Task: estimate the r2SCAN result for NdMnO3 (Pnma) (remark: 4f moments left out).
Answer: largest atomic moment 3.39 μB, magnetisation 0.79 T, size of the spin polarisation at Fermi level 100 % and lead of parallel spins over the best other order 13 meV per magnetic atom
As measured, it has an ordered moment of 4.1 μB (orthorhombic perovskite, for Mn, 2 K, A-type antiferromagnetic Mn order, neutron powder diffraction).

Q: What does r2SCAN+U shifted to the HSE06 gap give for Cd2FeSbO6 (R3)?
A: The onset of direct absorption at 1 per μm is 3.71 eV, the theoretical onset above band gap is 0.85 eV, the onset of direct absorption at 10 per μm is 4.06 eV, the direct absorption at 589 nm is 0.00 per μm and the efficiency of an ideal solar cell 0.5 μm thick by direct absorption is 0.8 %.

Q: What does r2SCAN give for the (F_O + Vac_O) complex in rutile GeO2 (P42/mnm, tetragonal) (remark: at or just beyond a band edge in HSE06)?
A: The transition level above valence band (0/-1) is 2.96 eV.

Task: estimate the r2SCAN result for Ge1 In7 O8 Pt1 (F-43m, cubic) (remark: has imaginary modes).
Answer: most imaginary phonon frequency -328 cm-1